K3Sm3HfS8 in R-3m; r2SCAN+rVV10 shifted to the HSE06 gap (remark: 4f levels left out); onset of direct absorption at 1 per μm 3.41 eV; calculated onset above band gap 0.63 eV; onset of direct absorption at 10 per μm 3.68 eV; direct absorption at 589 nm 0.00 per μm; efficiency of an ideal solar cell 0.5 μm thick by direct absorption 2.1 %